First-principles data

| Formula | Space group | Functional | Remark | Result |
|---|---|---|---|---|
| Cu1 Si1 V1 | P21/c | DFT (r2SCAN) | the magnetic order is undecided | net moment per formula unit 0.13 μB |
| Ag1 P2 Sb1 | I-42d | r2SCAN+rVV10 | - | net moment 0.00 μB/formula unit |
| Ba8 Pt5 | Amm2 | r2SCAN+rVV10 | - | net magnetisation per formula unit 0.00 μ_B |
| Ba6 Ir5 Ni5 O30 Rb4 | R-3m | DFT (r2SCAN) | the magnetic order is undecided | total magnetic moment 15.0 μB per formula unit |
| Se16 Sn6 Zr5 | Cm | rev-vdW-DF2 | - | total magnetic moment per formula unit 0.00 μB |
| Ca7 In2 O10 | P-1 | DFT (r2SCAN) | - | net moment 0.00 μB/formula unit |
| Pd1 Pr1 Sn1 | P-62m | DFT (r2SCAN) | other calculations of this phase find no net moment | magnetic moment per formula unit 2.19 μB |
| KAgCl2 | P4/mmm | r2SCAN+rVV10 | - | magnetic moment 0.00 μB per formula unit |
| B4 Ce1 Fe1 | Pbam | DFT (r2SCAN) | - | magnetic moment 1.82 μB/formula unit |
| Al2 P4 Zn3 | P-42c | DFT (r2SCAN) | - | magnetic moment per formula unit 0.00 μB |
| Ba2PbCeO6 | R-3 | hybrid DFT (HSE06) | - | total spin moment per formula unit 0.00 μB |
| Mn1 Nb1 Si1 | Pnma | DFT (r2SCAN) | - | magnetic moment 2.12 μB per formula unit |
| Nd6 O25 Ti8 | C2/c | DFT (r2SCAN) | 4f moments left out | magnetic moment 0.00 μB/formula unit |
| S4 Sn1 V1 | C2/m | DFT (LDA) | - | total spin moment per formula unit 0.00 μB |
| Ga1 In1 Ti1 Y1 | F-43m | SOGGA | not the ground state | total spin moment 0.95 μB/formula unit |
| Ca6 O8 Sn1 | Fm-3m | r2SCANh | - | total magnetic moment 0.00 μB/formula unit |